DFT results

| compound | symmetry | method | result |
|---|---|---|---|
| SrMnO3 | #186 | r2SCAN+U | cell volume 126.0 Å³; number of formula units Z 2 |
| ZrTi2S | P42/n | DFT (r2SCAN) | unit-cell volume 525.1 Å³; number of atoms in the cell 32; volume per atom 16.41 Å³ |
| Pb2SnSiCl12 | #5 | PBE+D3(BJ) | unit-cell volume 969.2 Å³; number of formula units Z 2 |
| Bi2SbTe3 | #164 | r2SCAN+D4 | cell volume 414.1 Å³; number of atoms in the cell 12 |
| W4Se3S3Te2 | #1 | HSE06+D3(BJ) | volume of the conventional unit cell (12 atoms) 230.5 Å³ |
| HfWCSi | #160 | DFT (PBEsol) | unit cell volume (hexagonal axes) 168.0 Å³; number of formula units Z 3 |
| IrS2 | Pnma | SCAN | unit cell volume (Z = 8) 399.1 Å³; volume per atom 16.63 Å³ |
| ScPd3 | #194 | DFT (r2SCAN) | volume of the unit cell (Z = 2) 126.5 Å³ |
| ZnO | #216 | PBEsol+D3(BJ) | cell volume 92.80 Å³; number of formula units Z 4 |
| Sc2O | #164 | DFT (PBEsol) | cell volume V (3 atoms) 45.53 Å³; volume per atom 15.18 Å³ |
| Au2ZnGa2 | #194 | DFT (r2SCAN) | cell volume V (10 atoms) 185.7 Å³ |
| YVNO | #123 | DFT (r2SCAN) | unit cell volume (Z = 1) 49.66 Å³ |
| In3Sb2As | P3m1 | DFT (PBEsol) | volume of the conventional unit cell (Z = 1) 194.3 Å³ |
| B2 ScCu | - | DFT (PBE) | unit cell volume (2 atoms) 34.63 Å³; volume per atom 17.32 Å³ |
| WMoN2 | #187 | DFT-LDA | volume of the unit cell 156.8 Å³; number of atoms in the cell 16; volume per atom 9.797 Å³ |
| Sc2GaAlN4 | #123 | PET-OMat-S+D3(BJ) (machine-learned potential) | cell volume 82.00 Å³; number of atoms in the cell 8; volume per atom 10.25 Å³ |